Calculated properties

Compound & Symmetry & Functional & Result \\
\hline
trigonal Mg3As2 & - & the Wannier-Mott model (on r2SCAN's masses and permittivity) & radius of the exciton by the Wannier-Mott model 56.2 Å; binding energy of the exciton by the Wannier-Mott model 0.014 eV \\
Rb4PdC16Cl6 & Cm & r2SCAN & calculated band gap 0.15 eV \\